crystal, symmetry, system, method, result
ordered Sn₀.₂₅Si₀.₇₅O₂, C2, biaxially strained by +1.5% in the (001) plane, rigid-ion Morse (force field), energy difference ΔE with respect to the unstrained lattice 0.644 meV atom⁻¹; avg. in-plane stress (+ = tension) 0.454 GPa
Ba₂Bi₂O₂S₃, C2/m, "(100) in-plane biaxial strain of -2.25%, no out-of-plane cell relaxation", optB88-vdW, energy difference ΔE with respect to the unstrained lattice 8.626 meV atom⁻¹; avg. in-plane stress (+ = tension) -2.529 GPa
ordered Hg₀.₂₅Cd₀.₇₅O, Pmmm, +3% axial strain along [010] at fixed cross-section, r²SCAN, energy difference ΔE with respect to the unstrained lattice 6.389 meV atom⁻¹; applied uniaxial stress (σ > 0 for tension) 4.967 GPa
PtCo₂PdNi₄, Pmmm, under uniaxial strain of -1% in the [100] direction, EAM (force field), energy difference ΔE with respect to the unstrained lattice 0.339 meV atom⁻¹; applied uniaxial stress (σ > 0 for tension) -0.885 GPa
Pb₅S₂Se₂Te, C2/m, under uniaxial strain of -1.5% in the [010] direction, PBEsol, energy difference ΔE with respect to the unstrained lattice 2.848 meV atom⁻¹; applied uniaxial stress (σ > 0 for tension) -2.167 GPa
MnFe₂MgN, P4/mmm, biaxially strained by +2% in the (001) plane, LDA, energy difference ΔE with respect to the unstrained lattice 10.56 meV atom⁻¹; avg. in-plane stress (+ = tension) 7.629 GPa
ordered Mg₀.₂₅Hg₀.₇₅Se, Pc, +2% axial strain along [001] at fixed cross-section, BEEF-vdW, energy difference ΔE with respect to the unstrained lattice 2.147 meV atom⁻¹; applied uniaxial stress (σ > 0 for tension) 1.138 GPa
B2 FeSi, -, biaxially strained by -1% in the (111) plane, PET-MAD-S 1.6 (machine-learned potential), energy difference ΔE with respect to the unstrained lattice 3.349 meV atom⁻¹; avg. in-plane stress (+ = tension) -5.406 GPa